Computed values

At the optB86b-vdW level, CaIrSn2 (Cmcm, no. 63) shows a volume of the unit cell of 354.2 Å³, a number of formula units Z of 4 and a volume per atom of 22.14 Å³. According to r2SCAN, Ti3RuPd4 (P4/mmm, no. 123) has a conventional cell volume of 120.2 Å³ and a number of atoms in the cell of 8. At the LDA+SOC level, TiPtS2Se2 (P2/m) shows a volume of the conventional unit cell of 114.6 Å³ and a number of atoms in the cell of 6. According to r2SCAN, MnP (Cmcm) has a unit cell volume (Z = 4) of 90.62 Å³. At the PBE+D3(BJ) level, ordered InSe0.5S0.5 (R3m, no. 160) shows a unit cell volume (hexagonal axes) of 665.4 Å³ and a number of atoms in the cell of 24. According to r2SCAN, CoNi5 (P4/mmm, no. 123) has a unit-cell volume (Z = 1) of 63.24 Å³. At the ωB97X level, tetragonal cesium strontium chloride shows a volume of the unit cell of 354.6 Å³ and a number of atoms in the cell of 10. According to PET-OMat-S (machine-learned potential), xenotime-type lutetium(III) phosphate has a volume of the conventional unit cell (Z = 4) of 278.0 Å³. At the MACE-MPA-0+D3(BJ) (machine-learned potential) level, Sr2PbZrO6 (P4/mmm, no. 123) shows a conventional cell volume (Z = 1) of 149.5 Å³. At the r2SCAN level, Y5Zn4Ga (P4/mmm, no. 123) shows a conventional cell volume of 226.9 Å³ and a number of atoms in the cell of 10. At the PET-OMat-S+D3(BJ) (machine-learned potential) level, Sn2GeS2Se4 (C2/m, no. 12) shows a conventional cell volume (Z = 2) of 422.8 Å³. At the PBEsol level, elpasolite Cs2KGaF6 shows a volume of the conventional unit cell of 718.0 Å³ and a number of formula units Z of 4.